Computed values

MnRb$_{3}$O$_{3}$ [P2$_{1}$/c] by r2SCAN+U → electron band mass 3.50 m_0
KNb(PO4)2 [C2/c] by r2SCAN → electron band mass 2.40 m_0
ZnLiK$_{2}$Br$_{5}$ [Cmc2$_{1}$] by r2SCAN+rVV10 → electron band mass 0.42 m_0
Pa$_{2}$Li$_{3}$NaTe$_{6}$ [C2/m] by r2SCAN+rVV10 → electron band mass 3.60 m_0
AsSeCl [P63mc] by HISS → electron band mass 0.29 m_0
pyrochlore Mn$_{2}$Tl$_{2}$O$_{7}$ by r2SCAN+U → electron band mass 0.23 m_0
Ba$_{6}$Te$_{3}$SeS$_{2}$ [C2/m] by r2SCAN+rVV10 → electron band mass 0.41 m_0
Fr$_{3}$P$_{2}$Cl$_{9}$ [P-3m1] by r2SCAN+rVV10 → electron band mass 0.66 m_0
MgHCl [P6$_{3}$/mmc], +2.25% biaxial strain in the (11-20) plane by r2SCAN → electron band mass 0.42 m_0
Ba3In2Te6 [C2/c] by r2SCAN+rVV10 → electron band mass 0.75 m_0
Ga$_{2}$CdSiAs$_{4}$ [I-42m] by r2SCAN → electron band mass 0.06 m_0
HfHg$_{3}$Se$_{2}$Br$_{6}$ [P2$_{1}$/c], +1.12% shear strain between [100] and [010] by r2SCAN → electron band mass 0.48 m_0
Bi$_{2}$TmNa$_{3}$Se$_{6}$ [C2/m] by r2SCAN+rVV10 → electron band mass 0.47 m_0
CsLiRuCl6 [P312] by r2SCAN+rVV10 → electron band mass 9.30 m_0
Na$_{2}$C$_{2}$ (sodium carbide) [Immm] by r2SCAN → electron band mass 0.83 m_0
RbLiPbO2 [C2/m] by r2SCAN+rVV10 → electron band mass 1.10 m_0
Cd$_{2}$GeAs$_{4}$ [Pnma] by r2SCAN → electron band mass 0.16 m_0
AlBN$_{2}$ [Pmm2], at 6 GPa by r2SCAN+rVV10 → electron band mass 0.61 m_0
VPaIn$_{2}$O$_{8}$ [Cmmm] by r2SCAN → electron band mass 2.10 m_0
Na2ZnSnSe4 [I-42m] by HSE06 → electron band mass 0.21 m_0